Simulation summary

compound; symmetry; system; theory; remark; binding energy of a single interstitial Li atom [eV]; insertion voltage V_ins (one Li atom added) [V]
In2AlN3; No. 36; lithium interstitial defect; r²SCAN; may include the filling of a band; -0.75; -0.75